Within r2SCAN+U, KCr(C2O4)2·2H2O (C2/m) is found to have an elastic constant C44 of 12.1 GPa, an elastic constant C55 of 14.5 GPa, an elastic constant C66 of 10.7 GPa, an elastic constant C15 of -5.9 GPa, an elastic constant C25 of 3.4 GPa and an elastic constant C35 of -16.2 GPa.
Na2SnBi (Pbcm) was studied in r2SCAN+rVV10, where its shear elastic modulus equals 10 GPa and its Young's modulus equals 25 GPa.
Within HSE06, Sr5MnN5 (C2/m) is found to have a theoretical energy band gap of 0.54 eV.
Within PET-OMat-S (machine-learned potential), Sr2CaO3 (P-3m1) ((0001)-plane biaxial strain: -0.5%) is found to have a lowest q = 0 optical phonon frequency ν_opt (minus sign if imaginary) of 94.47 cm⁻¹, a mean phonon thermal conductivity κ_ph at a temperature of 300 K of 6.365 W/(m K), a phonon thermal conductivity κ_ph in the plane normal to c at 300 K of 6.180 W/(m K), a κ_L along the c axis at 300 K of 6.735 W/(m K) and a κ_l,avg (300 K, no isotope scattering) of 6.386 W/(m K).
Within r²SCAN, BaSr2Ca2 (P4/mbm) is found to have a local magnetic moment on Sr of 0.04 μ_B and a local magnetic moment on Ca of 0.05 μ_B.
CrSeS (P2_1/m) was studied in r2SCAN+rVV10, where its single-layer thickness (outermost atoms, center to center) equals 2.88 Å, its interlayer d-spacing of the bulk equals 5.50 Å and its shortest distance between atoms in adjacent layers equals 3.37 Å.
B vacancy in Al4B6O15 (R3) (site 9b at 0.18 0.04 0.31) was studied in r2SCAN with HSE06 band edges, where its zero-phonon energy for electron capture at a centre of charge -1 equals 4.20 eV, its relaxation energy E_rel (electron capture, initial charge -1) equals 4.74 eV, its ⟨ħω⟩ (e⁻ capture, initial q = -1) equals 90 meV and its classical barrier for nonradiative electron capture in the -1 charge state equals 0.02 eV.
Within DD-RSH-CAM, S vacancy in BiInTeS2 (P21/m) (site 2e at 0.9 0.25 0.57) (remark: further charges may be stable) is found to have a (2+/0) defect level above the top of the valence band of 1.22 eV and a (2+/0) defect level below the bottom of the conduction band of 0.42 eV.
Mg12Ga6Sn (R-3) was studied in r²SCAN, where its N(E_F) with SOC equals 0.35 per eV per atom.
Cu2ZnSiSeS3 (Cm) was studied in r2SCAN with spin–orbit coupling, where its valence-band spin splitting Δ_v equals 0.00 meV, its magnitude of the conduction-band spin splitting equals 1 meV and its SOC-induced spin-splitting parameter α (conduction band) equals 0.12 eV Å.
Within r2SCAN+U, BiCoVO5 (P-1) is found to have a dE_g/dP of -43.0 meV/GPa, a theoretical slope of E_g versus the natural logarithm of volume of 2.53 eV, a theoretical slope of the minimum direct gap vs. ln(V/V_0) of 2.57 eV, a slope of ln(magnetic moment) vs. ln(volume) of 0.01 and a bulk modulus of 58.8 GPa.
Within r²SCAN, Ca2Rh4CuSb3 (P-4m2) is found to have an elastic constant C11 of 137 GPa, an elastic constant C12 of 83.7 GPa, an elastic constant C13 of 110 GPa, an elastic constant C33 of 166 GPa, an elastic constant C44 of 33.9 GPa and an elastic constant C66 of 39.2 GPa.